Computed values

[r2SCAN + spin-orbit coupling] Ag2BiScS4 [P2/m] (remark: The undoped crystal's own electrons and holes change the coefficient by 10 μV/K or more up to 10¹⁸ per cm³ at 900 K, and the second set's often at heavier doping and lower temperature too. Those values hang on the gap, and on giving electrons and holes the same relaxation time. r2SCAN usually makes a gap too narrow. HSE06 gives these bands a gap of 1.15 eV): intrinsic S at 600 K = 204 μV/K, intrinsic S at 900 K = 191 μV/K
[HSE06 + spin-orbit coupling] MgTa2N4 [Cmcm]: Seebeck tensor component S_aa at 900 K without doping = -342 μV/K, intrinsic Seebeck coefficient along the b axis at 600 K = 308 μV/K, intrinsic Seebeck coefficient along the b axis at 900 K = 98 μV/K, Seebeck coefficient along c at zero doping and T = 600 K = 498 μV/K, Seebeck coefficient along c at zero doping and T = 900 K = 362 μV/K
[r2SCAN + spin-orbit coupling] La2PtO4 [Cmce] (remark: The undoped crystal's own electrons and holes change the coefficient by 10 μV/K or more up to 10¹⁸ per cm³ at 600 K and up to 10²⁰ at 900 K, and the second set's often at heavier doping and lower temperature too. Those values, of which some even have their sign reversed, hang on the gap, and on giving electrons and holes the same relaxation time. r2SCAN usually makes a gap too narrow. HSE06 gives these bands a gap of 1.76 eV): intrinsic S at 600 K = -158 μV/K, intrinsic S at 900 K = -130 μV/K
[r2SCAN + spin-orbit coupling] Ba2HfSe4 [I4/mmm] (remark: The undoped crystal's own electrons and holes change the coefficient by 10 μV/K or more up to 10¹⁸ per cm³ at 600 K and up to 10¹⁹ at 900 K, and the second set's often at heavier doping and lower temperature too. Those values, of which some even have their sign reversed, hang on the gap, and on giving electrons and holes the same relaxation time. r2SCAN usually makes a gap too narrow. HSE06 gives these bands a gap of 1.12 eV): Seebeck tensor component S_aa at 600 K without doping = -566 μV/K, Seebeck tensor component S_aa at 900 K without doping = -393 μV/K, Seebeck coefficient along c at zero doping and T = 600 K = 940 μV/K, Seebeck coefficient along c at zero doping and T = 900 K = 715 μV/K
[HSE06 + spin-orbit coupling] SrYAgTe2S [Cmcm]: Seebeck tensor component S_aa at 900 K without doping = -20 μV/K, intrinsic Seebeck coefficient along the b axis at 900 K = 194 μV/K, Seebeck coefficient along c at zero doping and T = 900 K = -611 μV/K
[r2SCAN + spin-orbit coupling] ThSe2 [Pnma] (remark: The undoped crystal's own electrons and holes change the coefficient by 10 μV/K or more up to 10¹⁸ per cm³ at 900 K, and the second set's often at heavier doping and lower temperature too. Those values hang on the gap, and on giving electrons and holes the same relaxation time. r2SCAN usually makes a gap too narrow. HSE06 gives these bands a gap of 1.03 eV): intrinsic S at 600 K = 64 μV/K, intrinsic S at 900 K = 45 μV/K
[r2SCAN + spin-orbit coupling] Ba3Hf2Se7 [I4/mmm] (remark: The undoped crystal's own electrons and holes change the coefficient by 10 μV/K or more up to 10¹⁸ per cm³ at 600 K and up to 10¹⁹ at 900 K, and the second set's often at heavier doping and lower temperature too. Those values, of which some even have their sign reversed, hang on the gap, and on giving electrons and holes the same relaxation time. r2SCAN usually makes a gap too narrow. HSE06 gives these bands a gap of 0.94 eV): Seebeck tensor component S_aa at 300 K without doping = -847 μV/K, Seebeck tensor component S_aa at 600 K without doping = -485 μV/K, Seebeck tensor component S_aa at 900 K without doping = -337 μV/K, Seebeck coefficient along c at zero doping and T = 300 K = 1224 μV/K, Seebeck coefficient along c at zero doping and T = 600 K = 723 μV/K, Seebeck coefficient along c at zero doping and T = 900 K = 561 μV/K
[HSE06 + spin-orbit coupling] PdAg2S [Cmcm]: Seebeck tensor component S_aa at 300 K without doping = -9 μV/K, Seebeck tensor component S_aa at 600 K without doping = -16 μV/K, Seebeck tensor component S_aa at 900 K without doping = -23 μV/K, intrinsic Seebeck coefficient along the b axis at 300 K = 2 μV/K, intrinsic Seebeck coefficient along the b axis at 600 K = 0 μV/K, intrinsic Seebeck coefficient along the b axis at 900 K = -4 μV/K